Simulation summary

PBE gives TiMoS₄ (Cmmm, No. 65) a conventional cell volume of 232.2 Å³ and a number of atoms in the cell of 12.
r2SCAN predicts that L12 Ni3Pt (Pm-3m) has a cell volume V (4 atoms) of 47.56 Å³ and a volume per atom of 11.89 Å³.
PBE gives TiZr₂N₃ (Immm, No. 71) a volume of the unit cell (12 atoms) of 136.5 Å³.
r2SCAN predicts that Mg₃H₂₁B₅ (Cc, No. 9) has a volume of the unit cell (116 atoms) of 1212 Å³ and a volume per atom of 10.45 Å³.
PBEsol gives SnTa₃ (Cmcm, No. 63) a cell volume (Z = 4) of 294.0 Å³.
HSE06 predicts that Zn₂GeTe₄ (I4̄2m, No. 121) has a unit cell volume of 438.8 Å³ and a number of formula units Z of 2.
r2SCAN gives IrSc₆Te₂ (P6̄2m, No. 189) a volume of the unit cell of 200.1 Å³ and a number of formula units Z of 1.
r2SCAN predicts that NiMnAs (F4̄3m, No. 216) has a unit cell volume (12 atoms) of 176.3 Å³.
r2SCAN gives Hg5S2Se3 (Cm) a unit cell volume of 564.4 Å³ and a number of formula units Z of 2.
r2SCAN gives Zr₁₈GaZn₁₆N₃₆ (P3m1, No. 156) a unit cell volume of 883.2 Å³, a number of atoms in the cell of 71 and a volume per atom of 12.44 Å³.
MACE-MPA-0 (machine-learned potential) predicts that rock-salt PbTe (Fm-3m) has a unit cell volume (8 atoms) of 283.0 Å³ and a volume per atom of 35.37 Å³.
MS2 gives Hg₂Y (P6/mmm, No. 191) a cell volume (Z = 1) of 70.39 Å³ and a volume per atom of 23.46 Å³.
r2SCAN predicts that SiB₂P₂ (I4̄, No. 82) has a unit-cell volume of 261.0 Å³ and a number of formula units Z of 4.
PBEsol predicts that cubic SnBaO₃ (Pm3̄m, No. 221) has a cell volume V of 70.18 Å³, a number of atoms in the cell of 5 and a volume per atom of 14.04 Å³.
r2SCAN+rVV10 predicts that Rb2SnAs2 (Ibam) has a unit cell volume (20 atoms) of 718.2 Å³.
PBE gives SiC (Imm2, No. 44) a unit cell volume (Z = 6) of 129.0 Å³ and a volume per atom of 10.75 Å³.
HSE06 gives Ga₃Cd₃Sb₃Se₂S (Cm, No. 8) a unit-cell volume of 681.3 Å³ and a number of atoms in the cell of 24.
r2SCAN predicts that V₂TiB₂ (P4/mbm, No. 127) has a unit-cell volume (10 atoms) of 103.3 Å³.
r2SCAN predicts that Cs2CaO2 (P-3m1) has a unit cell volume of 119.7 Å³ and a number of atoms in the cell of 5.
r2SCAN gives IrCrO₄ (I4₁md, No. 109) a volume of the unit cell (24 atoms) of 243.4 Å³ and a volume per atom of 10.14 Å³.
optPBE-vdW predicts that Mg2BeHgZn2S6 (C2) has a unit cell volume of 507.0 Å³ and a number of atoms in the cell of 24.
r2SCAN gives In₃MgLa₄ (R3̄m, No. 166) a cell volume V (hexagonal axes, 24 atoms) of 749.2 Å³.
r2SCAN predicts that Cu₅Sb₄Te₅ (Imm2, No. 44) has a unit cell volume (Z = 2) of 785.1 Å³.
r2SCAN predicts that PbFe₂La (P6₃/mmc, No. 194) (remark: doubtful) has a unit cell volume of 183.3 Å³, a number of formula units Z of 2 and a volume per atom of 22.91 Å³.